First-principles data

Compound  Symmetry  Theory  Remark  Result
Sr2Au5Al3  Ibam  r2SCAN  -  DOS at the Fermi level 0.39 per eV per atom
B0.66C0.34 glass (2.895 g/cm3)  -  r2SCAN+rVV10  a learned potential made the glass  Young's modulus (Y) 518.979 GPa; average CN 5.177; mean bond length ⟨d⟩ 1.677 Å; E_form 0.364 eV/atom; P 21.233 GPa